First-principles data

PBEsol gives Sr3Pb2O7 in Cmcm a unit cell volume of 741.6 Å³ and a number of atoms in the cell of 48.

HSE03 predicts that Pd7Sn3 in C2/m has a cell volume (Z = 2) of 330.7 Å³.

r2SCAN+rVV10 gives C6H8O4Zn in P-1 a conventional cell volume (38 atoms) of 345.4 Å³ and a volume per atom of 9.090 Å³.

PET-MAD-S 1.6 (machine-learned potential) predicts that Cs2KRhCl6 in Fm-3m has a unit-cell volume of 1202 Å³ and a number of atoms in the cell of 40.

HSEsol gives ordered Ba0.75Sr0.25Mg in Im-3m a volume of the unit cell (16 atoms) of 632.4 Å³.

PET-OMat-S (machine-learned potential) gives Li3AgLu4Te8 in P-3m1 a volume of the unit cell (16 atoms) of 447.1 Å³.

PET-OMat-S (machine-learned potential) gives D019 MoCo3 a conventional cell volume of 91.49 Å³ and a number of formula units Z of 2.

BEEF-vdW predicts that Mo5Ge3 in P63/mcm has a cell volume (Z = 2) of 248.5 Å³ and a volume per atom of 15.53 Å³.